DFT results

compound, symmetry, method, resistivity at 300 K (a) [μΩ cm], resistivity at 300 K (c) [μΩ cm]
Ni2AlSi, #194, r2SCAN, 4.9, 9.1
HoAuIn, #189, r2SCAN, 110, 17
Au5Sn, #155, r2SCAN, 15, 19